Calculated properties

We ran r²SCAN+rVV10 on magnesium indium antimonide (Mg$_{2}$InSb$_{2}$) [#164] and found that its wavelength of the reflectance dip is 700 nm and its R at the reflectance dip is 36 %.
When SrZnNi(PO4)2 [P-1] (at 600 K) is calculated with r²SCAN+U, the cubic-to-harmonic force ratio in percent at classical thermal displacements is 20, the percent of heat-carrying phonon scattering due to four-phonon processes is 19 and the 100 × κ$_{C}$/(κ$_{P}$ + κ$_{C}$) is 33.
When cesium samarium copper selenide (CsSm$_{2}$CuSe$_{4}$) [#63] is calculated with DFT (r2SCAN) (remark: 4f levels left out), the (∂E$_{g}$/∂T)_V at room temperature is -0.33 meV/K, the constant-volume zero-point band-gap renormalisation is -91 meV and the electron-phonon renormalization of the band gap at room temperature (fixed lattice) is -158 meV.
When SrZr$_{0.5}$Ge$_{0.5}$O$_{3}$/AgTa$_{0.25}$Nb$_{0.75}$O$_{3}$, coherently strained to (001)-oriented AgTa$_{0.25}$Nb$_{0.75}$O$_{3}$ is calculated with a dielectric-dependent hybrid with spin–orbit coupling, the valence band offset E$_{v}$(SrZr$_{0.5}$Ge$_{0.5}$O$_{3}$) − E$_{v}$(AgTa$_{0.25}$Nb$_{0.75}$O$_{3}$) is -1.051 eV, the calculated band gap E$_{g}$ of SrZr$_{0.5}$Ge$_{0.5}$O$_{3}$ is 6.718 eV and the calculated band gap E$_{g}$ of AgTa$_{0.25}$Nb$_{0.75}$O$_{3}$ is 2.465 eV.